Computed values

With optB86b-vdW, we obtain for NdTe₂Se (Cmcm) a cell volume V (16 atoms) of 462.7 Å³ and a volume per atom of 28.92 Å³.
With HSE, we obtain for Zr₂Pt₂GaBi (I4̄2d) a unit cell volume (24 atoms) of 507.5 Å³ and a volume per atom of 21.15 Å³.
Calculations on ordered Rb₀.₅K₀.₅C (Pnma) with PET-MAD-S 1.6 (machine-learned potential) yield a unit cell volume of 408.5 Å³, a number of atoms in the cell of 16 and a volume per atom of 25.53 Å³.
With GGA-PBE, we obtain for Li₂SrGeS₄ (I4̄2m) a unit cell volume (Z = 2) of 342.1 Å³ and a volume per atom of 21.38 Å³.
Calculations on MgCdZn₂O₄ (Pm) with PET-OMat-S (machine-learned potential) yield a volume of the conventional unit cell of 107.0 Å³ and a number of formula units Z of 1.
Calculations on RbTl2Br3 (P-3m1) with r2SCAN+rVV10 yield a unit cell volume of 190.2 Å³ and a number of formula units Z of 1.
With r2SCAN+rVV10+SOC, we obtain for TaIr₅ (Cmmm) a unit cell volume of 174.4 Å³ and a number of atoms in the cell of 12.
With r²SCAN, we obtain for Sr₂IrPd₃Sb₄ (P4̄m2) a unit cell volume (10 atoms) of 232.2 Å³.
Calculations on vacancy-ordered double perovskite cesium chlorostannate with r2SCAN+rVV10 yield a volume of the unit cell of 1088 Å³ and a number of formula units Z of 4.
Calculations on Sn₂Ge₅C (Cmm2) with GFN1-xTB (tight binding) yield a unit cell volume (16 atoms) of 354.9 Å³.
Calculations on TiSnPtSe₆ (P312) with DFT-LDA (remark: doubtful: it relaxed to a cell whose proportions differ from the given one's by over 8%) yield a cell volume V (Z = 1) of 198.2 Å³.
With r²SCAN, we obtain for gamma-caesium lead triiodide (Pnma) a unit cell volume (20 atoms) of 932.9 Å³.